compound & space group & case & method & calculated band gap [eV] \\
\hline
AcCeBa$_2$Se$_4$ & P2/m & - & HSE06 hybrid DFT & 0.00 \\
Sr$_3$BaO$_3$ & Imm2 & +1% biaxial strain in the (001) plane & HSE06 hybrid DFT & 0.61 \\